DFT results

Rh5Mn in Cmmm
functional: r2SCAN
calculated band gap Eg: 0.00 eV

AuAgLaSi2 in I-4m2
functional: r2SCAN
Si-site Vzz: -1.28 ×10²¹ V/m²

Ti(SO4)2 (titanium disulfate) in C2/m
functional: r²SCAN+rVV10
effective hole mass mh along the reciprocal axis a*: 6.9 m_0
b-axis hole mass mh,b: 9.3 m_0
c-axis hole mass mh,c: 12 m_0

ZrMg6O8 in Fm-3m, Zr-on-Mg antisite (Zr_{Mg})
functional: DD-RSH-CAM
remark: The perfect crystal gains by a distortion that a defect or a carrier set off in another calculation, so it is probably unstable at 0 K, and these numbers are for the undistorted form
double donor level (2+/1+) above Ev: 5.98 eV
double donor level (2+/1+) below Ec: 2.14 eV
donor level (1+/0) above Ev: 6.43 eV
donor level (1+/0) below Ec: 1.70 eV
acceptor level (0/1-) above Ev: 6.97 eV
acceptor level (0/1-) below Ec: 1.16 eV

Al3ZnCa3Ge2 in P-62m, (10-10) face, 18.1 Å thick
functional: HISS
E_vac − EF: 2.89 eV

PdMoNb2 in P4/mmm
functional: r2SCAN
density of states at the Fermi energy: 0.89 per eV per atom

MnBa2Te3 in Pnma, T/K = 300
functional: r²SCAN+rVV10
upper cut-off frequency enclosing 50% of the integrated spectral thermal conductivity κ(ω) for 100 nm grains: 40 cm⁻¹
upper cut-off frequency enclosing 90% of the integrated spectral thermal conductivity κ(ω) for 100 nm grains: 85 cm⁻¹

Y6CuZn5 in Immm
functional: r2SCAN
Y 4d PDOS per atom integrated over occupied states: 2.5
centre of gravity of the occupied Y 4d states with respect to the Fermi energy: -1.80 eV
Cu 3d PDOS per atom integrated over occupied states: 9.7
centre of gravity of the occupied Cu 3d states with respect to the Fermi energy: -3.08 eV
Zn 3d PDOS per atom integrated over occupied states: 9.9
centre of gravity of the occupied Zn 3d states with respect to the Fermi energy: -7.23 eV

wurtzite aluminium nitride in P63mc, neutral vacant Al site (Va_{Al}), aluminum chemical potential at its upper limit
functional: r2SCAN
formation energy before relaxation: 10.24 eV
change in net magnetisation: 3 μ_B

Re2WHfN6 in C2221, (001) face
functional: r2SCAN
γ_surf: 2.40 J/m2

Ru2TaY in Fm-3m
functional: r2SCAN
shear modulus G: 76.7 GPa
Young's modulus of elasticity: 203 GPa
Poisson's ratio ν: 0.32
mass per unit volume: 11.4 g/cm3
bulk modulus −V(∂P/∂V): 190 GPa
universal anisotropy factor AU: 0.94

Zn8Au3La3 in Immm
functional: r2SCAN
average volume per atom: 19.7 A^3/atom

Al3Ga2Ag8 in C2/m
functional: r2SCAN
mean atoms-in-molecules (AIM) basin volume for Ag: 20.3 Å3
mean atoms-in-molecules (AIM) basin volume for Ga: 16.0 Å3
mean atoms-in-molecules (AIM) basin volume for Al: 11.7 Å3

Sr5N2Se2 in C2/m
functional: r²SCAN+rVV10
bulk modulus divided by modulus of rigidity: 2.09
longitudinal acoustic velocity: 4.28 km s⁻¹
speed of sound (transverse waves): 2.31 km s⁻¹
average sound speed v_avg: 2.58 km s⁻¹
θ_Debye: 259 K
minimum phonon thermal conductivity: 0.56 W/mK

tetragonal Ta2Ni(110)/NaTl-type LiGa(111) interface
functional: r²SCAN+rVV10
W_sep: 3.22 J/m2
minimum interfacial distance: 2.63 Å
contact potential: 0.812 eV

TiMnCaSrO6 in P21
functional: r²SCAN+U
Ti-site Vzz: 0.199 ×10²¹ V/m²
EFG asymmetry parameter η at the Ti site: 0.46
Ti quadrupolar coupling constant CQ (absolute value): 1.19 MHz
highest NQR transition frequency for Ti: 0.249 MHz

InNiY2 in P4/mmm, (110) face, 4.8 Å thick
functional: PBEsol
near-Fermi-level density of states (DOS, window half-width ≈ 0.2 eV): 0.861 states/eV per atom

TiSi6C7 in R3m
functional: HSE06
calculated smallest valence-to-conduction band gap at the same k-point: 2.268 eV

PdFr2H6 in Fm-3m, pressure: 2 GPa
functional: r2SCAN
frequency of the lowest Γ-point optical mode (negative values denote imaginary frequencies): 52.69 cm⁻¹
orientationally averaged electronic relative permittivity εr,∞: 2.975
n_avg (long-wavelength limit, mean over directions): 1.725
extraordinary minus ordinary refractive index: 0.000

MgSr2Sb2 in Cmc21, -2.4% uniaxial deformation along [001]
functional: HSE06
calculated band gap Eg: 1.28 eV

Sb2Te5 in C2/m
functional: SCAN+rVV10
average volume per atom: 35.5 A^3/atom

ZnV2O4 in Fd-3m
functional: r2SCAN
elongation of the Wulff polyhedron: 1
ECS flatness: 1
area-weighted mean surface energy from the Wulff construction: 1.516 J/m2
nanoparticle formation energy (size 5 nm): -2.277 eV atom⁻¹
Wulff shape sphericity Ψ: 0.96

SnCd10Mg4Te16 in Cm
functional: HSE06
calculated Eg^dir: 1.19 eV

Ac2Ca5 in I4/mmm, (105) face
functional: r2SCAN
E_vac − EF: 2.86 eV

Mg23Y6Te in Fm-3m
functional: r2SCAN
reflectivity (450 nm): 68 %
reflectivity (550 nm): 66 %
reflectivity (633 nm): 65 %
reflectivity (650 nm): 65 %

C13H18N2O4S in P-1
functional: r²SCAN+rVV10
C–H nearest-neighbor distance: 1.08 Å
C–O nearest-neighbor distance: 1.21 Å
C–N nearest-neighbor distance: 1.32 Å
dNN(C–C): 1.38 Å
O–S nearest-neighbor distance: 1.45 Å

InLaO in P4/nmm, temperature: 300
functional: Boltzmann equation in r²SCAN
remark: without scattering by electrons; metallic, and in good metals electrons carry most of the heat; the lattice part leaves out scattering by electrons, so may be too high
BTE-calculated mean phonon thermal conductivity κph at 300 K using the r²SCAN functional: 2.18 W/mK
300 K lattice thermal conductivity (LTC) in the lowest-κ direction from r2SCAN Boltzmann transport calculations: 0.88 W/mK
r2SCAN Boltzmann-transport lattice thermal conductivity anisotropy (highest/lowest direction) at 300 K: 3.20

Ba2V3PF24 in P1
functional: HSE06
mass per unit volume: 3.14 g/cm3
decomposition energy (negative if stable): -2 meV per atom

ordered AlP0.8Sb0.2 in I-4, -3% (001) biaxial strain
functional: HSE06
calculated band gap Eg: 1.78 eV

CoMn3 in Cmcm, (010) face
functional: r2SCAN
γ_surf: 1.88 J/m2

Ru2Si in Pnma
functional: r²SCAN with the coupling to phonons
Sommerfeld coefficient γ (r2SCAN, SOC-corrected where applicable): 7.22 mJ/(mol K²)

CoCuO3 in R-3
functional: r²SCAN+U
bulk modulus divided by modulus of rigidity: 1.87
longitudinal acoustic velocity: 7.86 km s⁻¹
speed of sound (transverse waves): 4.39 km s⁻¹
average sound speed v_avg: 4.89 km s⁻¹
θ_Debye: 701 K
minimum phonon thermal conductivity: 2.1 W/mK